## MoTa metallic glass (atomic ratio Mo:Ta = 58:42)
r²SCAN results
remark: a learned potential made the glass
density (d): 12.754 g/cm³
mean coordination: 12.903
average bond length: 2.946 Å
energy of formation: 0.205 eV/atom